triclinic Cu2 O6 Se3 (#2) / r2SCAN+rVV10 / bulk modulus 27 GPa